Simulation summary

## Sc3InSn2 in C2/c
r2SCAN results
bare conduction-electron plasma energy Ep: 2.52 eV
lowest bare plasma energy over all polarisations: 2.16 eV
energy of the lowest-lying plasmon: 13.75 eV
solar energy absorption of an opaque layer: 43 %
visible light transmittance of a 10 nm film: 20 %
hyperbolic window width: 0.00 eV

## monoclinic ZnRuO4 in P2/c, monoclinic
r²SCAN shifted to the HSE06 gap results
real part of the refractive index at 589 nm with the electric field 6° off the b axis: 2.78
refractive index for 589 nm light polarised at an angle of 11° to the a-axis: 3.07
refractive index (589 nm, 12° from c): 4.96

## amorphous As40Se40Te20
r²SCAN+rVV10 results
remark: a learned potential made the glass; this method failed its lab check; its conductivities tend to be low
thermal conductivity at 100 K from Allen-Feldman theory: 0.128 W/mK
thermal conductivity at 150 K from Allen-Feldman theory: 0.135 W/mK
thermal conductivity at 200 K from Allen-Feldman theory: 0.138 W/mK
thermal conductivity at 250 K from Allen-Feldman theory: 0.139 W/mK
thermal conductivity at 400 K from Allen-Feldman theory: 0.140 W/mK
thermal conductivity at 500 K from Allen-Feldman theory: 0.141 W/mK

## orthorhombic Ba2Si5N8 in Pmn21, orthorhombic
r2SCAN results
frequency of the most intense IR-active phonon: 771 cm⁻¹
integrated IR intensity (strongest peak): 3030 km/mol
IR intensity summed over all modes: 18901 km/mol
ωLO,max: 1169 cm⁻¹

## cubic CaYPd4 in F-43m, cubic
r2SCAN results
enthalpy of formation: -0.8 eV atom⁻¹

## tetragonal Bi2OS2 in P4/nmm, tetragonal
r²SCAN shifted to the HSE06 gap + SOC results
long-wavelength index of refraction: 4.12
high-frequency dielectric constant: 17.0
refractive index at 589 nm: 4.25
birefringence Δn at long wavelengths: 1.439
birefringence Δn at 589 nm: 1.204
photon energy hν at the 1 per micron onset of direct absorption: 0.69 eV

## trigonal Ba3LaH9 in P3m1, trigonal
DD-r²SCANH with spin-orbit coupling results
smallest vertical gap relative to the band gap Eg, both from DD-r2SCANH: 0.05 eV

## O-Nb glass (28.6 at.% Nb, balance O), substitutional H on the O site, site-to-site average
HSE06 results
remark: this method missed its lab check; a learned potential made the glass; only 3 of 6 sites gave a value
Et − EV, vertical transition -1 → 0: 2.82 eV
energy separation from the vertical -1 → 0 level up to the conduction band edge: 1.54 eV

## amorphous As10Se60S30
r²SCAN+rVV10 results
remark: a learned potential made the glass
mass density: 3.61 g/cm³

## tetragonal Sc7AlN8 in P4/mmm, tetragonal
PBE0 results
calculated band gap: 1.6 eV

## crystalline Hf/amorphous HfO2 stack, with 2 O/nm² at the interface
r2SCAN results
remark: a learned potential made the glass
workfunction of the detached gate metal: 4.194 eV
unrelaxed Wad: 3.896 J m⁻²

## monoclinic CoTeSe2 in P21/m, monoclinic
HSE06 results
calculated electronic band gap Eg with SOC included: 0.00 eV

## monoclinic HfO2 in P21/c, O vacancy
PBE0 results
(+2/+1) charge transition level above the VBM: 4.01 eV
(+1/0) charge transition level above the VBM: 4.40 eV
(0/-1) charge transition level above the VBM: 5.72 eV
(-1/-2) charge transition level above the VBM: 6.05 eV

## Hf2Rh3Ir3 in Pmmm
r2SCAN results
enthalpy of formation: -0.8 eV atom⁻¹

## tetragonal Ta2Pt9In in P4/mmm, tetragonal, substitutional Zr on the Ta site, on 1 of 4 sublattice sites
r2SCAN results
substitution energy: -2.0 eV

## Ti9C2O4 in P-3c1
r2SCAN results
electric field gradient (EFG) Vzz at carbon nuclei: 0.13 ×10²¹ V/m²
asymmetry parameter of the electric field gradient at C: 0.00